{"compound": "orthorhombic Ga2ZnRh2La3", "space_group": "Amm2", "method": "DFT-PBEsol", "unit cell volume (Z = 2) [Å³]": 355.3, "volume per atom [Å³]": 22.20}
{"compound": "rhombohedral GaCuC4PN3", "space_group": "R3m", "method": "DFT-PBEsol", "unit cell volume (hexagonal axes) [Å³]": 644.2, "number of formula units Z": 3, "volume per atom [Å³]": 21.47}
{"compound": "tetragonal Cu2LiY3", "space_group": "P4/mmm", "method": "DFT-HSE06", "unit cell volume [Å³]": 136.4, "number of formula units Z": 1, "volume per atom [Å³]": 22.73}
{"compound": "RuNiCu2Al4", "space_group": "Pmmm", "method": "SevenNet-l3i5 (machine-learned potential)", "unit cell volume [Å³]": 105.1, "number of atoms in the cell": 8}
{"compound": "tetragonal SiC", "space_group": "P4_2/mnm", "method": "MS-PBEl", "unit cell volume [Å³]": 87.30, "number of formula units Z": 4}
{"compound": "orthorhombic ScBN2", "space_group": "Pmmn", "method": "DFT-PBE", "unit cell volume [Å³]": 78.34, "number of formula units Z": 2}
{"compound": "tetragonal MoSmO4", "space_group": "I4_1/amd", "method": "DFT-r2SCAN", "unit cell volume [Å³]": 378.2, "number of formula units Z": 4, "volume per atom [Å³]": 15.76}
{"compound": "hexagonal Ti2CBi", "space_group": "P6_3/mmc", "method": "DFT-r2SCAN", "unit cell volume (8 atoms) [Å³]": 127.2, "volume per atom [Å³]": 15.90}